First-principles data

tetragonal ScIrCuSi₂ (#119) by DFT (r2SCAN) → distance to the convex hull 64 meV per atom, cohesive energy (E_coh) 5.61 eV atom⁻¹, N(E_F) 0.59 per eV per atom, bare electronic specific heat coefficient γ 6.90 mJ/(mol K²), D_calc 7.84 g/cm³, formation enthalpy with spin-orbit coupling -0.725 eV atom⁻¹
orthorhombic Fe₃Al₂ (#43), -2.4% biaxial strain in the (010) plane by PBEsol+DMFT → Sommerfeld coefficient γ 48.035 mJ/(mol K²)
tetragonal Pt₇InP₂ (#139) by DFT (r2SCAN) → distance to the convex hull 59 meV per atom, cohesive energy (E_coh) 5.34 eV atom⁻¹, N(E_F) 0.24 per eV per atom, bare electronic specific heat coefficient γ 5.6 mJ/(mol K²), D_calc 16.31 g/cm³, formation enthalpy with spin-orbit coupling -0.404 eV atom⁻¹
InGa2N3 (Cmc21) by DFT (r2SCAN) → vibrational entropy S_vib at T = 50 K 6.0 J/(mol K), vibrational entropy S_vib at T = 100 K 26.4 J/(mol K), vibrational entropy S_vib at T = 200 K 70.2 J/(mol K), vibrational entropy S_vib at T = 298 K 108.6 J/(mol K), vibrational entropy S_vib at T = 600 K 196.2 J/(mol K), vibrational entropy S_vib at T = 1000 K 268.2 J/(mol K)